Q: What does r2SCAN give for RbMg4Sb3 (space group P4/mmm) (at 2 GPa)?
A: The lowest optical phonon frequency at Γ (imaginary shown as negative) is 56.41 cm-1.

Task: estimate the r2SCAN+D3(BJ) result for CuSiO3 (space group Pmma) (+0.5% biaxial strain in the (001) plane) (remark: not the ground state).
Answer: lowest optical phonon frequency at Γ (imaginary shown as negative) 44.21 cm-1